formula & symmetry & method & result \\
\hline
trigonal Co2AlGe2 & P-3m1, no. 164 & vdW-DF2 & unit cell volume (Z = 1) 74.70 Å³ \\
orthorhombic SrMgNi & Immm, no. 71 & DFT-r2SCAN & unit cell volume (Z = 4) 301.2 Å³; volume per atom 25.10 Å³ \\
ε-Au3In & - & PET-OMat-S (machine-learned potential) & volume of the unit cell 150.8 Å³; number of atoms in the cell 8 \\
AgCd2AlS4 & I-42m & DFT-HSE06 & conventional cell volume 374.7 Å³; number of formula units Z 2 \\